First-principles data

r2SCAN with HSE06 band edges predicts that a Sr-for-Ag substitution in AgBi<sub>4</sub>F<sub>13</sub> (space group No. 82) (remark: further charges may be stable) has a ZPL energy for hole capture by the 0 charge state of 4.25 eV, a reorganization energy for hole capture by the q = 0 defect of 1.94 eV, an average phonon energy ⟨ħω⟩ for hole trapping at a defect of charge 0 of 30 meV, a lower limit on the Huang–Rhys factor for hole capture by a center of charge 0 of 64.9, a classical barrier for nonradiative hole capture in charge state 0 of 0.69 eV and an E<sub>em</sub> (radiative h⁺ capture, initial charge 0) of 2.31 eV. r²SCAN gives Sr<sub>2</sub>CuO<sub>2</sub>(CO<sub>3</sub>) (space group No. 87) a formation energy per atom of -2.21 eV/atom. r2SCAN+rVV10 gives CrSbS<sub>4</sub> (space group No. 12) a Pugh ratio (K/G) of 1.51, a P-wave velocity V<sub>P</sub> of 4.31 km/s, a transverse acoustic velocity of 2.56 km/s, a v<sub>m</sub> of 2.83 km/s, a Θ<sub>D</sub> of 305 K and a κ<sub>min</sub> of 0.69 W/(m·K). r²SCAN predicts that Pt<sub>8</sub>Ge<sub>5</sub>As<sub>3</sub>S<sub>8</sub> (space group No. 1) has an atomic volume of 17.4 Å3/atom.